Simulation summary

r2SCAN+U+rVV10 gives monoclinic Cu3(TeO3)2Br2 (space group C2/m, no. 12) a shortest Te–O distance of 1.84 Å, a shortest Cu–O distance of 1.90 Å and a shortest Cu–Br distance of 2.46 Å.